formula; space group; case; functional; result
Pd4Te; P-421c, tetragonal; -; DFT-r2SCAN; "unscreened Drude plasma energy 2.67 eV; minimum unscreened plasma energy over polarizations 2.38 eV; plasmonic figure of merit −ε′/ε″ at 633 nm 0.04; αs (opaque sample) 43 %; daylight transmittance of a 10 nm film 28 %; width of the hyperbolic region 0.00 eV"
SrCu2O2; I41/amd, tetragonal; -; DFT-r2SCAN; "sum of the 0 K compliance matrix elements S11 and S12 10.6 1/TPa; compliance coefficient S13 (0 K) -3.80 1/TPa; compliance coefficient S33 (0 K) 7.56 1/TPa"
CsTa2(P3O10)(PO4)2; P-1; -; DFT-HSE06; calculated energy gap 4.63 eV
YbAl2S4; Cccm, orthorhombic; -; DFT-r2SCAN; "bulk-to-shear modulus ratio 1.63; longitudinal speed of sound 4.63 km/s; transverse sound velocity 2.69 km/s; Debye velocity 2.99 km/s; θD 319 K; amorphous limit of the lattice thermal conductivity 0.72 W/m·K"
berthierite (FeSb2S4); Pnma; -; HSEsol; local spin moment on Fe 3.49 μ_B
Ba2Cd2As2O; P63/mmc; -; r2SCAN+rVV10; "electron density-of-states effective mass 0.085 m_0; conduction-band effective DOS at 300 K 6.2e+17 per cm³; energy difference between the first and second conduction bands 0.41 eV; hole mass 0.40 m_0; m*_DOS,h 0.78 m_0; effective DOS Nv (T = 300 K) 1.7e+19 per cm³"
Ag2BiO3; Pnn2, orthorhombic; -; DFT-r2SCAN; constant-volume specific heat (Cv, 298 K) 0.277 J/(g K)
Cu4Au4In; I4/m; -; DFT-r2SCAN; avg. Im ε_inter for λ from 800 to 2500 nm 43
ZrFeCoP2; I-4m2, tetragonal; -; DFT-r2SCAN; ΔEf -0.84 eV per atom
matlockite-type CaHCl; -; calculated at 300 K; DFT-r2SCAN; "lattice component of thermal conductivity (κl) 5.4 W/m·K; kL (no isotope scattering) 5.6 W/m·K; κph with boundary scattering for 100 nm grains 4.6 W/m·K; lattice thermal diffusivity 3.1 mm²/s; CV 1.75 MJ/(m³ K); Cv-weighted anharmonic phonon linewidth as % of frequency 2.0"
GaAl5PAs5; P3m1, trigonal; (0001) biaxial strain, ε = +1.2%; DFT-PBEsol; lowest ω_opt(Γ) (< 0 if imaginary) 41.86 cm⁻¹
KTl2MnCl6; P-1, triclinic; -; r2SCAN+U+rVV10; ΔEf -1.42 eV per atom